Compound; Space group; Method; Cell volume V (hexagonal axes, 15 atoms) [Å³]
Sb₂Se₂Te; R3m; rev-vdW-DF2; 432.3